Computed values

1. orthorhombic LuTi2O5F [Pnma]: HSE06 total spin moment per formula unit 0.00 μB
2. orthorhombic Co2VO3F3 [Pmn2_1]: PBE+U (remark: another spin order may be lower) total spin moment per formula unit 6.00 μB
3. tetragonal LaFe2Al2B [P4/mmm]: r2SCAN total spin moment per formula unit 0.00 μB
4. orthorhombic MnFeCo3Pt3 [Pmmm]: LDA (remark: doubtful; another spin order may be lower) total spin moment per formula unit 8.35 μB
5. orthorhombic Y2AuS [Cmcm]: PBEsol total spin moment per formula unit 0.00 μB
6. rhombohedral SrSnTe2 [R-3m]: r2SCAN total spin moment per formula unit 0.00 μB
7. tetragonal Ir7PtBe2Ga6 [P4mm]: r2SCAN total spin moment per formula unit 0.00 μB
8. LaFeO3 [I4/mcm]: r2SCAN+U total spin moment per formula unit 0.00 μB